Within r2SCAN+rVV10, Na4LaNp3Se8 (R-3m) is found to have an energy above hull of 0.0 meV/atom, a cohesive energy of 4.62 eV/atom, a density of 6.05 g/cm³ and a formation energy with spin-orbit coupling of -1.735 eV/atom.
Within r2SCAN+rVV10, C15H16N2O4 (P-1) is found to have an energy above hull of 169 meV/atom, a cohesive energy of 4.98 eV/atom and a density of 1.50 g/cm³.
Within r2SCAN+rVV10, Tl2PbNb2O7 (C2/m) is found to have an energy above hull of 1 meV/atom, a cohesive energy of 5.63 eV/atom, a density of 8.44 g/cm³ and a formation energy with spin-orbit coupling of -2.126 eV/atom.
Within r2SCAN+U, MnTaV2O8 (Cmmm) is found to have an energy above hull of 47 meV/atom, a density of 6.19 g/cm³ and a formation energy with spin-orbit coupling of -2.574 eV/atom.
Within r2SCAN+U+rVV10, Rb3NaV2Cl9 (C2/m) is found to have an energy above hull of 27 meV/atom and a density of 3.07 g/cm³.
low-temperature monoclinic BiPO4 was studied in r²SCAN, where its energy above hull equals 0.0 meV/atom, its cohesive energy equals 4.93 eV/atom, its density equals 6.80 g/cm³ and its formation energy with spin-orbit coupling equals -1.992 eV/atom. In the lab, it shows a formation enthalpy of -1173 kJ/mol (monoclinic). In the lab, BiPO4 (P21/m) shows a density of 6.323 g/cm³.
C13H12O5 (P21) was studied in r2SCAN+rVV10, where its energy above hull equals 239 meV/atom, its cohesive energy equals 5.07 eV/atom and its density equals 1.52 g/cm³.
Li2ScO2F (Pmmn) was studied in r²SCAN, where its energy above hull equals 35 meV/atom, its cohesive energy equals 5.48 eV/atom and its density equals 3.18 g/cm³.
PON (P1) was studied in r²SCAN, where its energy above hull equals 17 meV/atom, its cohesive energy equals 4.94 eV/atom and its density equals 2.71 g/cm³.
Within r2SCAN+rVV10, C20H14Br2 (P21/c) is found to have an energy above hull of 124 meV/atom, a cohesive energy of 5.29 eV/atom and a density of 1.89 g/cm³.
Na2EuP4O12 (P4/nbm) was studied in r²SCAN, where its energy above hull equals 8 meV/atom, its cohesive energy equals 5.29 eV/atom and its density equals 3.53 g/cm³.
Na2CaHfS4 (P2/m) was studied in r²SCAN, where its energy above hull equals 33 meV/atom, its cohesive energy equals 4.67 eV/atom, its density equals 3.80 g/cm³ and its formation energy with spin-orbit coupling equals -1.871 eV/atom.
PrSbO4 (P21/c) was studied in r²SCAN (remark: 4f levels left out), where its energy above hull equals 0.0 meV/atom, its density equals 6.68 g/cm³ and its formation energy with spin-orbit coupling equals -2.519 eV/atom.
Within r2SCAN+U, CuMn4O8 (C2/m) is found to have an energy above hull of 48 meV/atom and a density of 4.49 g/cm³.
Cs2AlF6 (Fm-3m) was studied in r²SCAN, where its energy above hull equals 47 meV/atom, its cohesive energy equals 4.22 eV/atom and its density equals 3.75 g/cm³.
Within r²SCAN, KCuF5 (Imma) is found to have an energy above hull of 22 meV/atom, a cohesive energy of 3.18 eV/atom and a density of 3.10 g/cm³.
Within r2SCAN+rVV10, Sr2GeS4 (Pnma) is found to have an energy above hull of 23 meV/atom, a cohesive energy of 4.53 eV/atom and a density of 3.14 g/cm³. Measurements on Sr2GeS4 (monoclinic, P21/m) find a density of 3.56 g/cm³ (calculated from X-ray cell).
AgAsSe3F6 (C2/m) was studied in r2SCAN+rVV10, where its energy above hull equals 0.0 meV/atom, its cohesive energy equals 3.35 eV/atom and its density equals 4.83 g/cm³.
Within r2SCAN+U, La2Ni2O5 (P42/m) is found to have an energy above hull of 148 meV/atom and a density of 6.66 g/cm³.
Within r²SCAN, BaAcPuO6 (P-31c) is found to have an energy above hull of 84 meV/atom, a cohesive energy of 5.83 eV/atom, a density of 7.03 g/cm³ and a formation energy with spin-orbit coupling of -3.032 eV/atom.
K2NaCaBr5 (Cmc21) was studied in r2SCAN+rVV10, where its energy above hull equals 33 meV/atom, its cohesive energy equals 3.43 eV/atom and its density equals 3.12 g/cm³.
LiAgMgCl4 (Imma) was studied in r²SCAN, where its energy above hull equals 14 meV/atom, its cohesive energy equals 3.31 eV/atom and its density equals 3.02 g/cm³.
Within r²SCAN, Ba2PbCeO6 (R-3) is found to have an energy above hull of 0.0 meV/atom, a cohesive energy of 5.49 eV/atom, a density of 7.25 g/cm³ and a formation energy with spin-orbit coupling of -2.674 eV/atom.
Within r2SCAN+U+rVV10, RbCuFe2Br8 (C2/m) is found to have an energy above hull of 76 meV/atom and a density of 4.00 g/cm³.